DFT results

Task: estimate the r2SCAN+rVV10 result for MnMo6Te6 (C2/m).
Answer: energy above the hull (EAH) 0.0 meV/atom, energy of cohesion 4.49 eV atom⁻¹, density of states at the Fermi level 0.12 per eV per atom, bare Sommerfeld coefficient 3.5 mJ/(mol K²), calculated density 7.16 g/cm3 and formation energy per atom including spin-orbit coupling -0.286 eV atom⁻¹

Q: What does r2SCAN+rVV10 give for BiCs2Pb (Pbcm)?
A: The energy above the hull (EAH) is 0.0 meV/atom, the energy of cohesion is 2.32 eV atom⁻¹, the density of states at the Fermi level is 0.15 per eV per atom, the bare Sommerfeld coefficient is 1.44 mJ/(mol K²), the calculated density is 6.29 g/cm3 and the formation energy per atom including spin-orbit coupling is -0.536 eV atom⁻¹.